DFT-r2SCAN gives MgPd₄Pt₂ [C2/m, monoclinic] a unit cell volume (Z = 2) of 211.3 Å³.
PET-OMat-S (machine-learned potential) gives Hf₂VZn [P4/mmm, tetragonal] a cell volume (4 atoms) of 72.86 Å³.
PET-OMat-S (machine-learned potential) predicts that NaNdS₂ [R-3m, rhombohedral] has a cell volume (hexagonal axes, 12 atoms) of 297.3 Å³.
DFT-PBEsol gives NiPt7Cu [Imm2] a unit cell volume (18 atoms) of 254.9 Å³.
DFT-r2SCAN predicts that Nb₅Se₄ [I4/m, tetragonal] has a unit cell volume of 341.1 Å³, a number of formula units Z of 2 and a volume per atom of 18.95 Å³.
OFR2 gives GeSc₂Te [P3m1, trigonal] a volume of the unit cell (8 atoms) of 184.7 Å³.
DFT-r2SCAN predicts that K₄O₂₅W₆Zn₅ [R3, rhombohedral] has a cell volume V (hexagonal axes, Z = 3) of 2502 Å³.
DFT-PBEsol predicts that LuRu₅ [P6/mmm, hexagonal] (remark: doubtful) has a volume of the unit cell (6 atoms) of 95.70 Å³ and a volume per atom of 15.95 Å³.
r2SCAN+SOC gives Rh6ZnAgGa4 [I4/mmm] a conventional cell volume of 332.3 Å³, a number of atoms in the cell of 24 and a volume per atom of 13.84 Å³.
GFN1-xTB (tight binding) predicts that CSi₂ [C2/m, monoclinic] has a volume of the unit cell of 173.0 Å³, a number of atoms in the cell of 12 and a volume per atom of 14.42 Å³.
PET-OMat-S (machine-learned potential) gives Al₂K₂P₂S [C2/m, monoclinic] a cell volume V of 349.7 Å³ and a number of formula units Z of 2.
DFT-PBEsol gives SrSiS3 [Pm-3m] a unit cell volume of 98.36 Å³, a number of atoms in the cell of 5 and a volume per atom of 19.67 Å³.
BLYP gives BaZrO3 [I4/mcm] a volume of the conventional unit cell (20 atoms) of 312.6 Å³ and a volume per atom of 15.63 Å³.
PET-OMat-S+D3(BJ) (machine-learned potential) gives Ag₂GeS₄Sr [Pmn2₁, orthorhombic] (remark: doubtful: it relaxed to a cell whose proportions differ from the given one's by over 8%) a volume of the conventional unit cell (16 atoms) of 371.9 Å³ and a volume per atom of 23.24 Å³.
PET-OMAD-S (machine-learned potential) predicts that Al₃AsGaN₃ [P3m1, trigonal] has a unit-cell volume of 104.6 Å³ and a number of formula units Z of 1.
r2SCANh predicts that Ba₇Bi₈Ca₈La₈O₄₈Sr [F222, orthorhombic] has a unit cell volume of 4906 Å³ and a number of formula units Z of 4.